DFT results

We ran r²SCAN+rVV10 on K2CdI2Br2 [Ama2, no. 40] and found that its E_above_hull is 11 meV atom⁻¹, its energy of cohesion is 2.72 eV per atom, its mass density is 3.85 g cm⁻³ and its formation energy per atom including spin-orbit coupling is -1.417 eV per atom.
When Cs3NaNp2O9 [P-3m1, no. 164] is calculated with DFT (r2SCAN), the E_above_hull is 85 meV atom⁻¹, the energy of cohesion is 4.93 eV per atom, the mass density is 6.52 g cm⁻³ and the formation energy per atom including spin-orbit coupling is -2.477 eV per atom.
When Cu3In3O8 [P21/c, no. 14] is calculated with DFT (r2SCAN), the E_above_hull is 32 meV atom⁻¹, the energy of cohesion is 4.26 eV per atom and the mass density is 6.50 g cm⁻³.
When NaCaPaS4 [Imma, no. 74] is calculated with r²SCAN+rVV10, the E_above_hull is 55 meV atom⁻¹, the energy of cohesion is 5.12 eV per atom, the mass density is 3.69 g cm⁻³ and the formation energy per atom including spin-orbit coupling is -1.910 eV per atom.
When indium oxychloride [Pmmn, no. 59] is calculated with r²SCAN+rVV10, the E_above_hull is 0.0 meV atom⁻¹, the energy of cohesion is 3.98 eV per atom and the mass density is 4.75 g cm⁻³. In experiments on InOCl (Pmmn), the density is 4.64 g/cm³.
When Pb3In2Br8 [C2/m] is calculated with r²SCAN+rVV10, the E_above_hull is 71 meV atom⁻¹, the energy of cohesion is 2.93 eV per atom, the mass density is 4.98 g cm⁻³ and the formation energy per atom including spin-orbit coupling is -0.828 eV per atom.
When NaMnAm3Ti3O12 [P1] is calculated with r²SCAN+U (remark: One compound that might be among its lowest competing phases, Na5Mn6Am11Ti10O48 (structure by analogy, space group P1, with 80 atoms in its primitive cell), went uncalculated, so the energy above the hull may be too low), the E_above_hull is 26 meV atom⁻¹.
We ran DFT (r2SCAN) on Y2Hf2O5S2 [I4/mmm, no. 139] and found that its E_above_hull is 26 meV atom⁻¹, its energy of cohesion is 7.13 eV per atom, its mass density is 6.23 g cm⁻³ and its formation energy per atom including spin-orbit coupling is -3.392 eV per atom.
When AcCm3(PO4)4 [Cm] is calculated with DFT (r2SCAN), the E_above_hull is 38 meV atom⁻¹, the energy of cohesion is 6.24 eV per atom, the mass density is 6.95 g cm⁻³, the net magnetisation is 7 μB per formula unit and the formation energy per atom including spin-orbit coupling is -3.149 eV per atom.
When Tl2CdTiO4 [Pmn21, no. 31] is calculated with r²SCAN+rVV10, the E_above_hull is 65 meV atom⁻¹, the energy of cohesion is 4.63 eV per atom, the mass density is 7.06 g cm⁻³ and the formation energy per atom including spin-orbit coupling is -1.796 eV per atom.
When NaPbB5O9 [P21/c, no. 14] is calculated with DFT (r2SCAN), the E_above_hull is 0.0 meV atom⁻¹, the energy of cohesion is 6.22 eV per atom, the mass density is 4.01 g cm⁻³ and the formation energy per atom including spin-orbit coupling is -2.425 eV per atom.
We ran r²SCAN+rVV10 on C18H12Cl2N2O [P-1, no. 2] and found that its E_above_hull is 331 meV atom⁻¹, its energy of cohesion is 5.22 eV per atom and its mass density is 1.54 g cm⁻³.
We ran DFT (r2SCAN) on AgMnPaS4 [Imma, no. 74] and found that its E_above_hull is 0.0 meV atom⁻¹, its energy of cohesion is 4.72 eV per atom, its mass density is 5.45 g cm⁻³ and its formation energy per atom including spin-orbit coupling is -1.255 eV per atom.
We ran DFT (r2SCAN) on La5AgAl2 [I4/mcm, no. 140] and found that its E_above_hull is 65 meV atom⁻¹, its energy of cohesion is 3.96 eV per atom and its mass density is 5.68 g cm⁻³.
When CoSc7I12 [R-3] is calculated with r²SCAN+rVV10, the E_above_hull is 0.0 meV atom⁻¹, the energy of cohesion is 3.86 eV per atom, the mass density is 4.87 g cm⁻³ and the formation energy per atom including spin-orbit coupling is -1.246 eV per atom.
When Ag2US3 [C2/m] is calculated with DFT (r2SCAN), the E_above_hull is 35 meV atom⁻¹, the energy of cohesion is 4.28 eV per atom, the mass density is 6.62 g cm⁻³ and the formation energy per atom including spin-orbit coupling is -0.926 eV per atom.
When LaY3N4 [P2/c, no. 13] is calculated with DFT (r2SCAN), the E_above_hull is 44 meV atom⁻¹, the energy of cohesion is 6.24 eV per atom and the mass density is 6.12 g cm⁻³.
When RbNa2SmI6 [R3, no. 146] is calculated with r²SCAN+rVV10 (remark: 4f levels left out), the E_above_hull is 45 meV atom⁻¹, the mass density is 4.13 g cm⁻³ and the formation energy per atom including spin-orbit coupling is -1.539 eV per atom.
When SnSi(PO4)2 [C2/m, no. 12] is calculated with DFT (r2SCAN), the E_above_hull is 48 meV atom⁻¹, the energy of cohesion is 5.44 eV per atom, the mass density is 3.98 g cm⁻³ and the formation energy per atom including spin-orbit coupling is -2.320 eV per atom.
We ran r²SCAN+rVV10 on C30H8F10N4 [P-1, no. 2] and found that its E_above_hull is 362 meV atom⁻¹, its energy of cohesion is 5.61 eV per atom and its mass density is 1.92 g cm⁻³.
When FrPuO4 [P4/mmm, no. 123] is calculated with DFT (r2SCAN), the E_above_hull is 0.0 meV atom⁻¹, the mass density is 7.74 g cm⁻³ and the formation energy per atom including spin-orbit coupling is -2.451 eV per atom.
We ran r²SCAN+U+rVV10 on Cs5CrCl8 [Cmmm, no. 65] and found that its E_above_hull is 89 meV atom⁻¹ and its mass density is 2.75 g cm⁻³.
We ran r²SCAN+U on AgPbPuO5 [C2/c] and found that its E_above_hull is 163 meV atom⁻¹ and its mass density is 7.86 g cm⁻³.
We ran r²SCAN+U on RbCrReO6 [C2, no. 5] and found that its E_above_hull is 180 meV atom⁻¹, its mass density is 4.96 g cm⁻³ and its formation energy per atom including spin-orbit coupling is -1.938 eV per atom.